At the r2SCAN level, the Vac$_{Sc}^{0}$ defect in calcite-type scandium orthoborate (Sc-rich) shows an energy of formation with atoms fixed at their unrelaxed positions of 16.11 eV and a ΔM$_{tot}$ of 3 Bohr magnetons.
At the r2SCAN level, a neutral Pt vacancy in L10 FePt (P4/mmm) (Pt-rich) shows an energy of formation with atoms fixed at their unrelaxed positions of 2.53 eV and a ΔM$_{tot}$ of 0.3 Bohr magnetons.